First-principles data

r2SCAN+rVV10 shifted to the HSE06 gap predicts that orthorhombic CsAgH2Cl4 (#23) has a refractive index along the a axis at 589 nm of 1.76, a n_b(589 nm) of 1.71 and a real part of the refractive index for E ∥ c at 589 nm of 1.65.